DFT results

Boltzmann equation in r²SCAN+U predicts that PaVO5 (space group C2/c) has a wave-like tunneling fraction of the lattice thermal conductivity at 300 K from the Boltzmann transport equation with r2SCAN+U of 16.14 %, a κL,max/κL,min at 300 K from the r²SCAN+U phonon BTE of 3.65, a r2SCAN+U BTE phonon thermal conductivity κph in the direction of poorest heat conduction at 300 K of 0.88 W/(m K), a mean fractional linewidth ⟨Γ/ω⟩ at T = 300 K from the r2SCAN+U phonon Boltzmann equation of 5.32 % and an average lattice thermal conductivity at 300 K (r2SCAN+U) of 2.30 W/(m K). Boltzmann equation in r²SCAN+U predicts that Ba2MnO3 (space group C2/c) has a wave-like tunneling fraction of the lattice thermal conductivity at 300 K from the Boltzmann transport equation with r2SCAN+U of 19.14 % and a mean fractional linewidth ⟨Γ/ω⟩ at T = 300 K from the r2SCAN+U phonon Boltzmann equation of 3.91 %.